| Formula | Space group | Theory | ρλ along the worst axis [×10⁻¹⁶ Ω m²] |
|---|---|---|---|
| triclinic Co3Ni2Ir6 | P-1 | r2SCAN meta-GGA | 18.5 |